At the DFT (r2SCAN) level, Ti5Si3B (#193) shows a K0 of 160 GPa.
At the r²SCAN+rVV10 level, TeO2 (#14) shows a K0 of 40 GPa. As measured, TeO2 (P41212) has a bulk modulus of 46 GPa.
At the MACE-MPA-0 (machine-learned potential) level, LiGeBiS3 (P3m1) shows a K0 of 48 GPa.
According to DFT (r2SCAN), Ni5GaSb (#123) has a K0 of 169 GPa.
According to DFT (r2SCAN), BiIr2O6 (#162) has a K0 of 146 GPa.
According to vdW-DF3-opt2, rock-salt YbSe (Fm-3m) has a K0 of 57 GPa. Experiment gives YbSe (Fm-3m) a bulk modulus of 61 GPa.
At the DFT (r2SCAN) level, Li5TlO4 (#137) shows a K0 of 85 GPa.
At the r²SCAN+U+rVV10 level, Mn2SiO3(OH)2·H2O (#29) shows a K0 of 82 GPa.